Calculated properties

[GGA-PBEsol] D022 Al₃Hf (remark: doubtful): phonon contribution to the c-axis resistivity at 300 K = 10.33 μΩ-cm
[r²SCAN] Be [P6₃/mmc, No. 194]: phonon contribution to the c-axis resistivity at 300 K = 3.872 μΩ-cm, EPC constant λ = 0.171, electronic MFP λ_e (T = 300 K) = 66.71 nm; vs lab value: resistivity = 3.58 μΩ cm (hexagonal, single crystal, along c, 273 K), electron–phonon coupling constant = 0.23 (by McMillan's formula)
[GGA-PBEsol] TaZrC₂ [P4/mmm, No. 123], (1,1) superlattice: phonon contribution to the c-axis resistivity at 300 K = 14.00 μΩ-cm, EPC constant λ = 0.578, electronic MFP λ_e (T = 300 K) = 6.442 nm